Simulation summary

ScOF (R3̄m); r2SCAN; net spin moment: 0.00 μB/atom
BaSrCaRuO6 (I-4); r2SCAN; net spin moment: 0.20 μB/atom
MgNi2O4 (I41/amd); r2SCAN+U; net spin moment: 0.29 μB/atom
Y3Ru8B6 (Fmmm); r2SCAN; net spin moment: 0.05 μB/atom
Al₂Co₄TiSc (P4/mmm); r2SCAN; net spin moment: 0.00 μB/atom
CuAl2O4 (Fd-3m); SCAN (remark: in its own antiferromagnetic order); net spin moment: 0.00 μB/atom
CrN (I4/mmm); r2SCAN+rVV10; net spin moment: 0.00 μB/atom
full-Heusler AlHfRh₂; r2SCAN; net spin moment: 0.07 μB/atom
face-centered cubic Ir; r2SCAN; net spin moment: 0.00 μB/atom
MoYN₃ (Pna2₁); r2SCAN; net spin moment: 0.00 μB/atom
NiTi₄Si (P4/mcc); r2SCAN; net spin moment: 0.00 μB/atom
CoNiLa₂O₆ (P2₁/c); r2SCAN+U; net spin moment: 0.30 μB/atom
Na2MnTiS4 (P2/m); r2SCAN; net spin moment: 0.62 μB/atom
CrY₂N (R3̄m), biaxially strained by +1.5% in the (0001) plane; HSE06; net spin moment: 0.82 μB/atom
K2PdHg2 (Cmce); optB86b-vdW; net spin moment: 0.00 μB/atom
AlCo₄LiO₈ (F4̄3m); r2SCAN+U; net spin moment: 0.00 μB/atom
Sc2Pt2BiSb (F-43m); HSE06; net spin moment: 0.00 μB/atom
CoAs₂O₆ (P3̄1m), (101̄1)-oriented surface, 9.1 Å thick film; PBEsol+SOC (remark: not the ground state); net spin moment: 0.33 μB/atom
TiIrBe2 (Fm-3m); r2SCAN; net spin moment: 0.00 μB/atom
Ca3TlN (Pm-3m); rev-vdW-DF2; net spin moment: 0.00 μB/atom
CoNiLi₂F₆ (R3); r2SCAN+U; net spin moment: 0.10 μB/atom
Co₃Mn₂Si (Cmmm); r2SCAN; net spin moment: 1.52 μB/atom
V₂SSe₃ (Pmn2₁), biaxially strained by +1.5% in the (001) plane; r2SCAN+rVV10; net spin moment: 0.36 μB/atom
Zr₂NiLa₄N₇ (Immm); r2SCAN; net spin moment: 0.07 μB/atom